According to r2SCAN+rVV10, ZrGeTe3Se [Cmc21, #36] has an energy above the convex hull of 47 meV/atom, an E_coh of 4.03 eV/atom, a crystal density of 6.02 g/cc and a spin-orbit-corrected formation energy per atom of -0.653 eV/atom.

At the HSE06 level, Ce5N4F [C2/m] shows a max. abs. magnetic moment per Ce atom (within atomic spheres) of 0.92 Bohr magnetons.

At the r2SCAN level, Ag2O(SO4) [C2/m] shows an average Bader volume of Ag of 17.9 Å3, an average Bader volume of S of 3.6 Å3 and an average Bader volume of O of 14.8 Å3.

According to r2SCAN, Zr2La2O5Se2 [I4/mmm, #139] has a strongest infrared line wavenumber of 254 1/cm, an integrated IR intensity (strongest peak) of 4229 km/mol, a total intensity of the IR-active modes of 14092 km/mol and an ωLO,max of 944 1/cm.

At the r2SCAN with HSE06 band edges level, a native Nb interstitial in Pd3Nb2Se8 [Pbam, #55] shows a number of unpaired spins in charge state +3 of 2, a number of unpaired spins in charge state +2 of 3 and a number of unpaired spins in charge state 0 of 3.

According to r2SCAN+rVV10, BeAg2SiTe4 [I-4, #82] has a crystal density of 5.74 g/cc, an energy relative to competing phases of 4 meV/atom and an E_coh of 3.31 eV/atom.

According to r2SCAN+U, Ca4Mn3O15B3C [P63, #173] has a B/G of 1.78, a P-wave velocity VP of 7.51 km/s, a transverse wave speed cT of 4.25 km/s, a mean sound speed of 4.73 km/s, a Debye temp. of 632 K and a lower limit of lattice thermal conductivity of 1.8 W/m-K.

According to r2SCAN, Ga4B6O15 [R3] (at 300 K) has a median MFP of heat-carrying phonons of 62 nm, a median heat-carrier speed of 3.8 km/s and a τ_median of heat-conducting phonons of 14 ps.